{"formula": "trigonal La4Lu2O9", "sg": "P3m1, no. 156", "xc": "PBEsol", "mass per unit volume [g/cc]": 7.835, "average nearest-neighbor distance ⟨dNN⟩ [Å]": 2.311, "a-axis length [Å]": 3.802, "unit cell dimension c [Å]": 17.77, "mean distance between the lutetium site and the 4 closest atoms [Å]": 2.207}
{"formula": "tetragonal NbAs(001) with a hexagonal SrAg5(0001) overlayer", "xc": "r2SCAN+rVV10", "shortest nearest-neighbor distance across the interface [Å]": 2.70}
{"formula": "monoclinic Y2Sc3Pt2", "sg": "C2/m, no. 12", "xc": "r²SCAN", "calculated band gap [eV]": 0.00}
{"formula": "tetragonal AgGa2AsSe2", "sg": "I-4m2, no. 119", "xc": "r2SCAN+rVV10", "√⟨u_c²⟩ of Se at 298 K [Å]": 0.109, "rms vibrational amplitude of selenium in a direction perpendicular to c at 298 K [Å]": 0.127}
{"formula": "triclinic Mn6O7F5", "sg": "P1, no. 1", "xc": "HSE06", "calculated band gap [eV]": 2.05}
{"formula": "hexagonal Li2Ba2SbAs", "sg": "P-6m2, no. 187", "case": "Sb-on-As antisite defect (Sb(As)), at the allowed chemical potentials that minimize its formation energy", "xc": "r2SCAN+rVV10 with HSE06 band edges", "formation energy with the Fermi level at midgap [eV]": 0.22}
{"formula": "cubic YNi7O12", "sg": "Im-3, no. 204", "xc": "r²SCAN", "Curie point [K]": 431, "T_MFA [K]": 645, "Curie–Weiss temperature [K]": 391, "magnon energy bandwidth [meV]": 847}
{"formula": "trigonal NaLuF4", "sg": "P3, no. 143", "xc": "r²SCAN", "mean atomic volume [Å³/atom]": 11.6}
{"formula": "orthorhombic AgAu2Sn", "sg": "Cmc2_1, no. 36", "xc": "PBEsol", "density of states N(E) averaged over approximately EF ± 0.4 eV [states/eV per atom]": 0.342, "highest Gamma-point phonon wavenumber of the calculated cell [cm-1]": 153.9}
{"formula": "orthorhombic MgIn3Sn2", "sg": "Cmmm, no. 65", "xc": "r²SCAN", "spectral width of the hyperbolic regime [eV]": 0.00, "average interband contribution to Im(ε) in the 800–2500 nm range": 84}
{"formula": "orthorhombic Ca2BiRu2O7", "sg": "Cmc2_1, no. 36", "case": "(100) surface", "xc": "r²SCAN", "remark": "on the O side of (100), with the saddle 0.58 eV below the gas", "activation barrier Ea for dissociative adsorption of H2O(g) calculated with the r2SCAN functional [eV]": 0.00}
{"formula": "GeVTe3", "sg": "R-3", "xc": "r2SCAN+rVV10", "modulus of hydrostatic compression [GPa]": 20.9}
{"formula": "tetragonal B2CS", "sg": "I-42d, no. 122", "case": "S-site vacancy (V(S))", "xc": "HSE06", "remark": "further charges may be stable", "double donor level (+/2+) above Ev [eV]": 0.39, "double donor level (+/2+) below Ec [eV]": 1.83, "donor level (0/+) above Ev [eV]": 0.88, "donor level (0/+) below Ec [eV]": 1.34}
{"formula": "Fr2Pb2O3", "sg": "I213", "xc": "r2SCAN+rVV10", "formation energy relative to the convex hull [meV per atom]": 0.0, "mass per unit volume [g/cc]": 7.90, "formation energy with SOC [eV/atom]": -1.333}
{"formula": "orthorhombic Y3TaO7(100) with a cubic KCl(110) overlayer", "xc": "r2SCAN+rVV10", "work of separation (WoS) [J/m²]": 0.827, "shortest nearest-neighbor distance across the interface [Å]": 2.56, "interface dipole (ID) [eV]": 0.926}
{"formula": "Sc3AlSe6", "sg": "Cmc21", "xc": "r2SCAN shifted to the HSE06 gap", "refractive index along the a axis at 589 nm": 3.23, "real part of the refractive index for E ∥ b at 589 nm": 3.10, "nc(589 nm)": 3.07}
{"formula": "trigonal CaHfWO6", "sg": "P-31c, no. 163", "case": "for T = 600 K", "xc": "r²SCAN", "κph ∥ a [W/mK]": 2.8, "lattice thermal conductivity along [010] [W/mK]": 2.8, "lattice thermal conductivity κl in the c direction [W/mK]": 1.4}
{"formula": "tetragonal MgRu2Al3", "sg": "P4/mmm, no. 123", "xc": "r²SCAN", "ε2^inter(3 eV)": 17, "ε2^inter(5 eV)": 7.9}
{"formula": "monoclinic MgGaAlTe2Se2", "sg": "C2, no. 5", "xc": "r2SCAN and r2SCAN+rVV10", "max. EO coefficient rij [pm/V]": 4.08, "largest EO figure of merit n³r [pm/V]": 63.9, "max. EO figure of merit n³r/εr (εr parallel to the field) [pm/V]": 7.35}
{"formula": "monoclinic KLi3Th2Se6", "sg": "C2/m, no. 12", "xc": "r2SCAN+SOC", "spin splitting ΔEVB [meV]": 0.00, "VB spin-splitting coefficient α [eV Å]": 0.00, "spin splitting of the conduction band [meV]": 0.00, "spin-splitting coefficient α for conduction electrons [eV Å]": 0.00}
{"formula": "tetragonal Sr3CrO5", "sg": "I4/mcm, no. 140", "xc": "r2SCAN+U", "in-plane electron effective mass m*ab [m₀]": 5.0, "electron mass parallel to the c-axis [m₀]": 1.5}
{"formula": "rhombohedral VS2", "sg": "R-3m, no. 166", "xc": "r2SCAN+SOC", "orbital magnetic moment of vanadium with spins along c [μB]": -0.013, "V orbital moment for magnetization along the a axis [μB]": -0.019}
{"formula": "monoclinic Sr2AgZn", "sg": "P2_1/m, no. 11", "xc": "r²SCAN", "minimum silver–zinc bond distance d_min [Å]": 2.71, "minimum strontium–silver bond distance d_min [Å]": 3.32}
{"formula": "tetragonal Fe4NiPd15", "sg": "P4/mmm, no. 123", "xc": "r²SCAN", "plasma frequency [eV]": 5.26, "Fermi velocity vF (rms) [×10⁵ m/s]": 4.96, "product of electrical resistivity ρ and carrier mean free path λ [×10⁻¹⁶ Ω m²]": 12.6, "ωp,min [eV]": 5.19, "Drude plasma energy (maximum over directions) [eV]": 5.29, "ρλ along the most favorable axis [×10⁻¹⁶ Ω m²]": 11.5}
{"formula": "monoclinic C12H16Cl6N2O3", "sg": "P2/c, no. 13", "xc": "r2SCAN+rVV10", "formation energy relative to the convex hull [meV per atom]": 174, "E_coh per atom [eV/atom]": 4.41, "mass per unit volume [g/cc]": 1.59}
{"formula": "beta-As2Te3", "case": "electrons in the conduction band", "xc": "r2SCAN+SOC", "remark": "The undoped crystal's own electrons and holes change the coefficient by 10 μV/K or more up to 10¹⁸ per cm³ at 300 K, up to 10¹⁹ at 600 K and up to 10²⁰ at 900 K, and the second set's often at heavier doping and lower temperature too. Those values hang on the gap, and on giving electrons and holes the same relaxation time. r2SCAN usually makes a gap too narrow. HSE06 gives these bands a gap of 0.38 eV", "maximum PF/τ at 600 K [×10¹⁰ W/(m K² s)]": 72, "maximum PF/τ at 900 K [×10¹⁰ W/(m K² s)]": 140}
{"formula": "M-type GdTaO4", "xc": "r²SCAN", "C44 [GPa]": 68.0, "C55 [GPa]": 85.7, "C66 [GPa]": 63.8, "C15 [GPa]": 14.8, "C25 [GPa]": -3.1, "C35 [GPa]": -22.6}
{"formula": "tetragonal NbPd3Al2", "sg": "P4/mmm, no. 123", "xc": "r²SCAN", "rigidity modulus [GPa]": 64.6, "modulus of elasticity [GPa]": 173, "Poisson's ratio (μ)": 0.34, "mass per unit volume [g/cc]": 8.70, "modulus of hydrostatic compression [GPa]": 184, "AU": 1.6}
{"formula": "orthorhombic TlEuBr3", "sg": "Cmcm, no. 63", "xc": "r2SCAN+rVV10 shifted to the HSE06 gap", "calculated absorption threshold measured from the band-gap energy [eV]": 0.14, "energy at which direct absorption first reaches 10 per micrometre [eV]": 3.37, "direct-transition absorption coefficient α(589 nm) [per μm]": 0.00, "theoretical maximum power conversion efficiency of a 0.5 μm thick solar cell from direct absorption [%]": 7.3}
{"formula": "Sr2Au4Zn3Al", "sg": "P-4m2", "xc": "r²SCAN", "remark": "metallic, and in good metals electrons carry most of the heat", "ratio of bulk to shear moduli (K/G)": 4.27, "longitudinal sound velocity [km/s]": 3.29, "shear sound velocity [km/s]": 1.39, "Debye-averaged speed of sound [km/s]": 1.57, "Debye temperature (ΘD) [K]": 169, "minimal lattice thermal conductivity (k_min) [W/mK]": 0.44}
{"formula": "LiVSi2N4", "sg": "P63/mmc", "xc": "r2SCAN+rVV10", "calculated band gap [eV]": 0.00}
{"formula": "MnRhPuO6", "sg": "C2/c", "xc": "HSE06", "max. abs. magnetic moment per Mn atom (within atomic spheres) [μB]": 3.37, "max. abs. magnetic moment per Pu atom (within atomic spheres) [μB]": 2.40, "max. abs. magnetic moment per O atom (within atomic spheres) [μB]": 0.16}